Ca2NiCuGa (Imm2) by DFT-r2SCAN → volume-normalized absorption cross section of a small nanosphere in water (400–700 nm) 26 μm²/μm³, volume-normalized absorption cross section of a small nanosphere in water (700–1350 nm) 6.1 μm²/μm³